TaLuS2 (space group P-6m2) by DFT-PBEsol => unit-cell volume (4 atoms) 80.86 Å³
VMoCl6 (space group R-3) by DFT (r2SCAN) => unit-cell volume (hexagonal axes, Z = 3) 527.2 Å³, volume per atom 21.97 Å³
Hf4ZrSTe9 (space group Cm) by rVV10 => unit-cell volume 922.3 Å³, number of formula units Z 2, volume per atom 30.74 Å³
Ba2RuTaO6 (space group P4/mmm) by DFT-PBEsol => unit-cell volume 131.6 Å³, number of atoms in the cell 10
Ge2As2Te5 (space group P-3m1) by rev-vdW-DF2 => unit-cell volume (Z = 1) 247.9 Å³, volume per atom 27.54 Å³
LiY3Se4 (space group I4/mmm) by LAK => unit-cell volume 388.2 Å³, number of atoms in the cell 16, volume per atom 24.26 Å³
HgZn2S3 (space group Imm2) by DFT-PBEsol => unit-cell volume 252.9 Å³, number of atoms in the cell 12, volume per atom 21.08 Å³
Sn2PtS4Se2 (space group P3m1) by r2SCAN+rVV10 => unit-cell volume (9 atoms) 203.5 Å³